Simulation summary

1. NiMn2V3P6O24 (#146): r²SCAN+U volume of the unit cell (hexagonal axes, Z = 3) 1302 Å³, volume per atom 12.06 Å³
2. Ag-Au compound Ag3Au5 (#38): DFT-HSE06 volume of the unit cell 281.7 Å³, number of atoms in the cell 16
3. Zn2CuTe2I (#156): DFT-r2SCAN volume of the unit cell 169.9 Å³, number of formula units Z 1
4. Th2MnCoC2H2 (#136): DFT-r2SCAN volume of the unit cell (16 atoms) 207.8 Å³